Computed values

fibrous red elemental phosphorus (P-1) was studied in r2SCAN+rVV10 shifted to the HSE06 gap, where its calculated absorption onset relative to the band gap equals 0.17 eV, its lowest photon energy with direct absorption coefficient α_dir ≥ 10 μm⁻¹ equals 2.81 eV, its α_dir(589 nm) equals 0.00 per μm and its photovoltaic efficiency limit of a 0.5 μm film from direct optical transitions equals 11.7 %.

Rb3Sr2NpSe6 (C2/m) was studied in r2SCAN+rVV10, where its energy separation to the next valence band of the same spin equals 0.11 eV.

Within PET-OMat-S (machine-learned potential), NiSn3 (P6_3/m) is found to have a volume per atom of 22.8 Å3/atom.

monolayer GaTe on In(101) was studied in r2SCAN+rVV10, where its Wad (unrelaxed) equals 0.337 J/m^2, its out-of-plane spacing between the 2D layer and the electrode equals 3.41 Å, its WF of the contact equals 3.90 eV and its sheet-induced vacuum level shift equals 0.0328 eV.

Within r²SCAN, uranium tetraboride (UB4) (P4/mbm) is found to have a 11 component of the elastic stiffness tensor in Voigt notation of 476 GPa, a 12 component of the elastic stiffness tensor in Voigt notation of 54.6 GPa, a 13 component of the elastic stiffness tensor in Voigt notation of 30.0 GPa, a 33 component of the elastic stiffness tensor in Voigt notation of 479 GPa, a 44 component of the elastic stiffness tensor in Voigt notation of 168 GPa and a 66 component of the elastic stiffness tensor in Voigt notation of 178 GPa.

K2AgNbO4 (I-4) was studied in optB86b-vdW, where its calculated VBM–CBM gap equals 2.34 eV.

SrIr2Zn2B (P4/mmm) was studied in r²SCAN, where its reflectance dip wavelength equals 560 nm and its reflectivity at the dip equals 35 %.

Within r2SCAN+rVV10, Sr2La4As3O2 (I4/mmm) is found to have an interband part of Im ε(ω) at a photon energy of 3 eV of 9.3 and an interband part of Im ε(ω) at a photon energy of 5 eV of 6.2.

Pd3Pt4Cu (C2/m) was studied in r²SCAN, where its (ρλ)_max (worst transport axis) equals 9.98 ×10⁻¹⁶ Ω m².

Within r2SCAN+rVV10, K2AgP (Cmcm) (at 300 K) is found to have a median mean free path Λ of thermal energy carriers of 12 nm, a median group velocity vg of the heat carriers of 1.9 km/s and a median lifetime of the phonons responsible for heat conduction of 6.1 ps.

CaLaSi2 (Cmcm) was studied in r²SCAN, where its bulk modulus B0 equals 57 GPa.

Within r²SCAN, ScCr2Co (P4mm) is found to have a theoretical density of 5.98 g cm⁻³, a decomposition energy (negative if stable) of 79 meV atom⁻¹, a cohesive energy of 4.00 eV per atom and a N(EF) of 0.30 per eV per atom.

YB2C2 (P4/mbm) was studied in r2SCAN+SOC (remark: The undoped crystal's own electrons and holes change the coefficient by 10 μV/K or more up to 10²¹ per cm³ at 300 K, up to 10²¹ at 600 K and up to 10²¹ at 900 K, and the second set's often at heavier doping and lower temperature too. Those values, of which some even have their sign reversed, hang on the overlap, and on giving electrons and holes the same relaxation time. r2SCAN can close a real gap. HSE06 gives these bands no gap), where its electrical conductivity per relaxation time σ/τ of the undoped material at 300 K equals 560 ×10¹⁸ per Ω m s, its electrical conductivity per relaxation time σ/τ of the undoped material at 600 K equals 550 ×10¹⁸ per Ω m s and its electrical conductivity per relaxation time σ/τ of the undoped material at 900 K equals 550 ×10¹⁸ per Ω m s.

Within r²SCAN, CaLaIn2 (P4/mmm) is found to have a Ca-3d N(EF) per eV per Ca atom of 0.27, a La-5d N(EF) per eV per La atom of 0.77, a La-4f N(EF) per eV per La atom of 0.096, an In-5s N(EF) per eV per In atom of 0.040 and an In-5p N(EF) per eV per In atom of 0.39.

RbBaPuBr6 (P-31c) was studied in r2SCAN+U, where its formation energy from the elements equals -2.16 eV per atom.

Within r²SCAN, CaSn(PO4)2 (C2/c) is found to have a bulk modulus B0 of 77 GPa.

Within r2SCAN+rVV10, Sr3BiAs (P2_1/c) is found to have an average atomic basin volume of strontium from Bader analysis of 23.0 Å^3, an average atomic basin volume of bismuth from Bader analysis of 61.4 Å^3 and an average atomic basin volume of arsenic from Bader analysis of 49.1 Å^3.

Within r2SCAN+rVV10, Tl4Np3PuTe8 (R-3m) is found to have a Pu local moment of 4.99 μ_B.

Within r²SCAN, Cs2V2O6·H2O (Pbcm) is found to have an energy above the convex hull of 1 meV atom⁻¹, a cohesive energy of 4.92 eV per atom and a theoretical density of 3.41 g cm⁻³.

La2Rh6P (Fm-3m) was studied in r²SCAN, where its La-5d N(EF) per eV per La atom equals 0.20, its La-4f N(EF) per eV per La atom equals 0.030, its Rh-4d N(EF) per eV per Rh atom equals 1.17 and its P-3p N(EF) per eV per P atom equals 0.22.

Within PET-OMat-S (machine-learned potential), Ru2VO6 (P4_2/mnm) (remark: doubtful: it relaxed to a cell whose proportions differ from the given one's by over 8%) is found to have a VRH shear modulus G of 100.0 GPa, a VRH Young's modulus of 260.1 GPa, an elastic stiffness constant C11 of 274.9 GPa, an elastic stiffness constant C12 of 190.1 GPa, an elastic stiffness constant C13 of 162.9 GPa and an elastic stiffness constant C33 of 381.3 GPa.

BaMg2Au2Sn2 (R-3m) was studied in r²SCAN, where its calculated VBM–CBM gap equals 0.00 eV.

Within rigid-ion Morse (force field), distrontium silicate (Sr2SiO4) (I4/mmm) (remark: without LO-TO splitting) is found to have a highest-frequency Γ mode without LO–TO splitting of 798 cm^-1.

the PrSbTe(101) surface (P4/nmm) (top layer Te, then Sb) was studied in r2SCAN+rVV10, where its γ_surf equals 0.81 J/m^2.